Simulation summary

DFT-HSE06 run on amorphous LaAlO3, aluminum-site lead, site-to-site average (remark: this method failed its lab check; a learned potential made the glass) finished: effective on-site correlation energy U at charge 0 = -0.38 eV
DFT-HSE06 run on amorphous ZrO2, oxygen-site arsenic, site-to-site average (remark: this method failed its lab check; a learned potential made the glass) finished: effective on-site correlation energy U at charge 0 = -0.65 eV
DFT-HSE06 run on amorphous HfSiO4, silicon-site gallium, site-to-site average (remark: this method failed its lab check; a learned potential made the glass; only 3 of 6 sites gave a value) finished: effective on-site correlation energy U at charge -2 = -0.98 eV
DFT-HSE06 run on amorphous Al2O3, oxygen-site fluorine, site-to-site average (remark: this method failed its lab check; a learned potential made the glass; only 1 of 6 sites gave a value) finished: effective on-site correlation energy U at charge 0 = -1.26 eV
DFT-HSE06 run on amorphous Sc2O3, interstitial carbon, site-to-site average (remark: this method failed its lab check; a learned potential made the glass) finished: effective on-site correlation energy U at charge -3 = -0.80 eV